Within r²SCAN+rVV10, Hg4S2SeTe (space group I-42m) is found to have a cell volume of 457.6 Å³, a number of atoms in the cell of 16 and a volume per atom of 28.60 Å³.

Within r²SCAN+rVV10, Cl6HgMgTl2 (space group P21/c) is found to have a cell volume of 514.2 Å³ and a number of formula units Z of 2.

HfNSi (space group Cmmm) was studied in PBE, where its cell volume equals 167.0 Å³ and its number of formula units Z equals 4.

HfIrLiSn (space group F-43m) was studied in BLYP, where its cell volume equals 281.6 Å³ and its number of formula units Z equals 4.

beta-silicon carbide was studied in LDA, where its cell volume equals 81.70 Å³ and its number of atoms in the cell equals 8.

K2NbO6Ta (space group P4/mmm) was studied in r2SCAN, where its cell volume equals 127.3 Å³ and its number of formula units Z equals 1.

Within AM05, hafnium nitride (space group P63/mmc) is found to have a cell volume of 46.91 Å³ and a number of atoms in the cell of 4.

GaRu4Ti5 (space group P4/mmm) was studied in PET-OMat-S (machine-learned potential), where its cell volume equals 148.5 Å³ and its number of formula units Z equals 1.

molybdenum monocarbide (space group P3m1) was studied in LDA, where its cell volume equals 228.9 Å³ and its number of atoms in the cell equals 20.

Ge2Mn3Pd3Si (space group P-62m) was studied in MACE-MPA-0 (machine-learned potential), where its cell volume (9 atoms) equals 133.0 Å³.

Within AM05, thallium (space group P63/mmc) is found to have a cell volume of 58.06 Å³, a number of atoms in the cell of 2 and a volume per atom of 29.03 Å³.

Within OFR2, B20 osmium monosilicide is found to have a cell volume of 107.4 Å³ and a number of atoms in the cell of 8.

Mg2Ni4SbSn (space group P4/mmm) was studied in r2SCAN, where its cell volume equals 114.0 Å³ and its number of formula units Z equals 1.

Within MACE-MPA-0 (machine-learned potential), Lu2Si4TaNbO16 (space group P-4m2) is found to have a cell volume of 266.9 Å³ and a number of formula units Z of 1.

CuSn6Ti10 (space group P-31m) was studied in PET-OMAD-S (machine-learned potential), where its cell volume (17 atoms) equals 305.1 Å³ and its volume per atom equals 17.95 Å³.

HfInMgPd (space group F-43m) was studied in rSCAN, where its cell volume (16 atoms) equals 303.6 Å³ and its volume per atom equals 18.97 Å³.

Ca3CdO4 (space group Pmmm) was studied in PBEsol, where its cell volume equals 107.4 Å³ and its number of formula units Z equals 1.

Within HISS, Cu3V (space group P63/mmc) is found to have a cell volume of 107.6 Å³, a number of atoms in the cell of 8 and a volume per atom of 13.45 Å³.

orthorhombic gadolinium scandate was studied in r2SCAN, where its cell volume (Z = 4) equals 250.2 Å³.

Within PET-OMat-S (machine-learned potential), InGaAlN3 (space group P3m1) is found to have a cell volume (6 atoms) of 76.54 Å³.

Within r2SCAN, HfO15Pb5Ti4 (space group Cm) is found to have a cell volume of 661.5 Å³ and a number of formula units Z of 2.

Within PBE, rutile germanium dioxide is found to have a cell volume of 58.44 Å³ and a number of atoms in the cell of 6.

Cl5Fr2V (space group P4/mmm) was studied in r²SCAN+U+rVV10, where its cell volume equals 270.6 Å³, its number of atoms in the cell equals 8 and its volume per atom equals 33.82 Å³.

Within rev-vdW-DF2, PtSi2 (space group Cmce) is found to have a cell volume (Z = 4) of 188.6 Å³ and a volume per atom of 15.72 Å³.